| Crystal | Space group | System | Theory | Remark | Result |
|---|---|---|---|---|---|
| triclinic Ca2Mg(PO4)2·2H2O | No. 2 | Mg_{Ca} | r2SCAN with HSE06 band edges | further charges may be stable | 300 K emission peak width (FWHM) for capture of a CBM electron by the +1 charge state 0.88 eV |
| orthorhombic ordered In0.5Al0.5N | No. 33 | V_{Al} | r2SCAN with HSE06 band edges | further charges may be stable | PL band width W(300 K) for hole capture by the +1 state 0.51 eV |
| A-type La2O3 | - | Ti_{La} | HSE | - | PL band width W(300 K) for hole capture by the 0 state 0.79 eV |
| orthorhombic LaV2O6(IO3) | No. 57 | La_{V}, 4c lattice site at (0.47, 0.25, 0) in reduced coordinates | r2SCAN with HSE06 band edges | - | 300 K emission peak width (FWHM) for capture of a CBM electron by the -1 charge state 0.48 eV |
| orthorhombic SrSi6N8 | No. 44 | V_{N}, 4c lattice site at (0.21, 0, 0.56) in reduced coordinates | r2SCAN with HSE06 band edges | further charges may be stable | PL band width W(300 K) for hole capture by the 0 state 0.62 eV |
| cubic ZnTe | No. 216 | W_{i} | DD-RSH-CAM | - | 300 K emission peak width (FWHM) for capture of a CBM electron by the +2 charge state 0.23 eV |
| tetragonal La2O2Te | No. 139 | V_{Te} | r2SCAN with HSE06 band edges | further charges may be stable | PL band width W(300 K) for hole capture by the +1 state 0.36 eV |
| 4H-SiC | P63mc | interstitial Ti | r2SCAN with HSE06 band edges | - | PL band width W(300 K) for hole capture by the +1 state 0.45 eV |
| Sr2MgTeO6 | C2/m | F on O's site, site 8j at 0.02 0.26 0.28 | r2SCAN with HSE06 band edges | further charges may be stable | PL band width W(300 K) for hole capture by the -1 state 0.76 eV |
| monoclinic ordered MgTe0.5Se0.5 | No. 8 | V_{Mg}, site at 0.23 0 0.74, multiplicity 2, Wyckoff letter a | r2SCAN+rVV10 with HSE06 band edges | - | 300 K emission peak width (FWHM) for capture of a CBM electron by the -1 charge state 0.35 eV |
| wolframite InNbO4 | - | Mg_{In} | DD-RSH-CAM | - | 300 K emission peak width (FWHM) for capture of a CBM electron by the 0 charge state 0.81 eV |
| monoclinic Sr9Cu2Zn4O14 | No. 12 | Sr_{Zn}, site multiplicity 4, Wyckoff letter i, coordinates 0.4, 0, 0.46 | r2SCAN with HSE06 band edges | - | 300 K emission peak width (FWHM) for capture of a CBM electron by the +1 charge state 0.55 eV |
| monoclinic Li6Ho(BO3)3 | No. 14 | Si_{B}, atomic position 4e: 0.06, 0.62, 0.69 | r2SCAN with HSE06 band edges | - | PL band width W(300 K) for hole capture by the -1 state 0.89 eV |
| trigonal Mg2CdO3 | No. 164 | Fe_{Mg} | r2SCAN with HSE06 band edges | - | 300 K emission peak width (FWHM) for capture of a CBM electron by the +2 charge state 0.69 eV |
| BaSnSi3O9 | P-6c2 | K on Ba's site | r2SCAN with HSE06 band edges | further charges may be stable | 300 K emission peak width (FWHM) for capture of a CBM electron by the 0 charge state 0.78 eV |
| tetragonal SrWO4 | No. 125 | Nb_{W} | r2SCAN with HSE06 band edges | - | 300 K emission peak width (FWHM) for capture of a CBM electron by the 0 charge state 0.69 eV |
| orthorhombic SrThBr6 | No. 51 | Tm_{Th} | r2SCAN+rVV10 with HSE06 band edges | further charges may be stable | 300 K emission peak width (FWHM) for capture of a CBM electron by the 0 charge state 0.56 eV |
| tetragonal BaAu2O4 | No. 88 | V_{Au} | r2SCAN with HSE06 band edges | - | PL band width W(300 K) for hole capture by the -1 state 0.33 eV |
| tetragonal Cd3SiO5 | No. 129 | V_{Si} | r2SCAN with HSE06 band edges | further charges may be stable | PL band width W(300 K) for hole capture by the +1 state 0.62 eV |
| 4H-SnS2 | - | N_{S}, on the 2b lattice site, (x, y, z) = (1/3, 2/3, 0.38) | r2SCAN+rVV10 with HSE06 band edges | - | PL band width W(300 K) for hole capture by the -1 state 0.42 eV |
| NaHf2(AsO4)3 | R-3c | Na vacancy | r2SCAN with HSE06 band edges | further charges may be stable | 300 K emission peak width (FWHM) for capture of a CBM electron by the 0 charge state 0.81 eV |
| monoclinic SrGaTaO5 | No. 15 | Mg_{Ga} | r2SCAN with HSE06 band edges | - | 300 K emission peak width (FWHM) for capture of a CBM electron by the 0 charge state 0.76 eV |
| orthorhombic Si2(CN2)N2 | No. 41 | Ta_{C} | HSE | - | PL band width W(300 K) for hole capture by the 0 state 1.01 eV |
| hexagonal LiTaO2 | No. 194 | V_{O} | r2SCAN with HSE06 band edges | - | PL band width W(300 K) for hole capture by the -1 state 0.41 eV |
| wurtzite BeO | No. 186 | H_{i} | r2SCAN with HSE06 band edges | - | PL band width W(300 K) for hole capture by the -1 state 1.15 eV |
| bixbyite Sc2O3 | - | P_{O} | r2SCAN with HSE06 band edges | further charges may be stable | PL band width W(300 K) for hole capture by the -1 state 0.63 eV |
| monoclinic Ga2S3 | Cc | interstitial S | r2SCAN with HSE06 band edges | - | PL band width W(300 K) for hole capture by the -2 state 0.47 eV |
| sinoite (Si2ON2) | - | Ru_{Si} | HSE | - | PL band width W(300 K) for hole capture by the -1 state 0.75 eV |
| monoclinic ordered Sc0.25Ga0.75N | No. 8 | V_{Ga}, site at 0.5 0 0.49, multiplicity 2, Wyckoff letter a | HSE | further charges may be stable | PL band width W(300 K) for hole capture by the -2 state 0.46 eV |
| tetragonal Ag2ZnSiTe4 | No. 82 | Co_{Zn} | r2SCAN+rVV10 with HSE06 band edges | - | PL band width W(300 K) for hole capture by the -1 state 0.19 eV |
| monoclinic Sr8PtSi2O14 | No. 5 | Sr_{Pt} | r2SCAN with HSE06 band edges | further charges may be stable | 300 K emission peak width (FWHM) for capture of a CBM electron by the -1 charge state 0.71 eV |
| Ba3(VO)2(PO4)4 | P-1 | N on O's site, site 2i at 0.05 0.48 0.13 | r2SCAN with HSE06 band edges | - | PL band width W(300 K) for hole capture by the -1 state 0.67 eV |